{"formula": "Hf₃O₃N₂", "sg": "Cmcm", "case": "substitutional Cr on the Hf site (Cr_Hf), on the 8f position with (x, y, z) = (0, 0.14, 0.56)", "xc": "r2SCAN with HSE06 band edges", "ZPL energy for electron capture by the 0 charge state [eV]": 2.83, "relaxation energy for electron capture in charge state 0 [eV]": 1.01, "mean phonon energy Eph for capture of an electron by the 0 charge state [meV]": 70, "lower limit of the Huang-Rhys parameter for electron capture at q = 0": 14.4, "classical barrier for electron capture by multiphonon emission at a center of charge 0 [eV]": 0.82, "emission peak energy for radiative electron capture in charge state 0 [eV]": 1.82}
{"formula": "NaYSSe", "sg": "R3m", "xc": "HISS", "calculated min. direct gap [eV]": 4.242, "directionally averaged hole effective mass (harmonic mean) [m0]": 0.554}
{"formula": "BeCo on top of HfO₂", "xc": "r2SCAN with HSE06 band edges", "remark": "a learned potential made the glass; doubtful", "Schottky barrier height for holes [eV]": 3.942}
{"formula": "MgFe2O4", "sg": "Imma", "measured": "MgFe2O4 (spinel, Fd-3m): density 4.52 g/cm³ (X-ray density)", "xc": "r2SCAN+U", "E_hull [meV per atom]": 0.0, "density ρ [g/cm^3]": 4.52}
{"formula": "Li₂RhO₃", "sg": "C2/m", "xc": "DFT (r2SCAN)", "remark": "the magnetic order is undecided", "maximum atomic magnetic moment μ_max [Bohr magnetons]": 0.55, "saturation magnetisation μ_0M_s [T]": 0.22, "modulus of the electron spin polarization P(EF) [%]": 100, "energy of the lowest non-ferromagnetic order relative to the ferromagnetic state [meV per magnetic atom]": 3}
{"formula": "RbKV₂Cl₈", "sg": "R-3", "xc": "r2SCAN+U+rVV10", "E_hull [meV per atom]": 90, "density ρ [g/cm^3]": 2.39}
{"formula": "Mg₃Si₂", "sg": "P4₃2₁2", "xc": "DFT (r2SCAN)", "ρ × λ (worst axis) [×10⁻¹⁶ Ω m²]": 35.4}
{"formula": "ZrMo₂ contact to H-terminated diamond(111)", "xc": "r2SCAN with HSE06 band edges", "remark": "this method failed its lab check", "Schottky barrier height for electrons [eV]": 3.82, "Schottky barrier height for holes [eV]": 1.48}
{"formula": "SrMoF₆", "sg": "C2/m", "xc": "r2SCAN+U", "density ρ [g/cm^3]": 3.04}
{"formula": "Ca(BrO₃)₂", "sg": "P-3", "xc": "DFT (r2SCAN)", "compression modulus [GPa]": 27}
{"formula": "ordered MgS₀.₅Te₀.₅", "sg": "P3m1", "case": "under uniaxial strain of -1% in the [0001] direction", "xc": "DFT (r2SCAN)", "lowest zone-center optical phonon frequency (negative if imaginary) [cm⁻¹]": 32.36}
{"formula": "YPuNBr₃", "sg": "C2/m", "xc": "r2SCAN+rVV10", "NN Y–N separation [Å]": 2.25, "NN Pu–N separation [Å]": 2.34, "NN Y–Br separation [Å]": 2.89, "NN Pu–Br separation [Å]": 2.99}